Calculations on Y3ScTe6 (yttrium scandium telluride) in R-3 with r2SCAN+rVV10 shifted to the HSE06 gap yield an index of refraction at 589 nm for light polarized perpendicular to the c-axis of 3.37 and a refractive index at 589 nm for light polarized along c of 3.38.